First-principles data

C₄NbTa₂W [P4mm], (1 1 0) surface plane, 11.1 Å thick by GGA-PBEsol → work function φ 3.93 eV